DFT results

Crystal & Symmetry & Theory & Result \\
\hline
HfRuIrZn & F$\bar{4}$3m, #216 & r2SCAN & E$_{hull}$ 32 meV atom⁻¹; cohesive energy E$_{c}$ 5.93 eV/atom; density of states at the Fermi level 0.67 per eV per atom; band-structure Sommerfeld coefficient γ$_{band}$ 6.36 mJ/(mol K²); mass per unit volume 14.6 g cm⁻³; formation energy per atom including spin-orbit coupling -0.612 eV/atom \\
Cr5Te2Se6 & C2/m & r2SCAN & E$_{hull}$ 21 meV atom⁻¹; cohesive energy E$_{c}$ 3.57 eV/atom; density of states at the Fermi level 0.21 per eV per atom; band-structure Sommerfeld coefficient γ$_{band}$ 6.5 mJ/(mol K²); mass per unit volume 5.77 g cm⁻³; formation energy per atom including spin-orbit coupling -0.709 eV/atom \\
ZrRuGa & P$\bar{6}$2m, #189 & r2SCAN & E$_{hull}$ 0.0 meV atom⁻¹; cohesive energy E$_{c}$ 5.65 eV/atom; density of states at the Fermi level 0.27 per eV per atom; band-structure Sommerfeld coefficient γ$_{band}$ 1.95 mJ/(mol K²); mass per unit volume 8.81 g cm⁻³ \\
Ba$_{3}$Ca$_{7}$Ga$_{4}$ & C2/m, #12 & r2SCAN & E$_{hull}$ 58 meV atom⁻¹; cohesive energy E$_{c}$ 2.57 eV/atom; density of states at the Fermi level 0.57 per eV per atom; band-structure Sommerfeld coefficient γ$_{band}$ 18.9 mJ/(mol K²); mass per unit volume 3.23 g cm⁻³ \\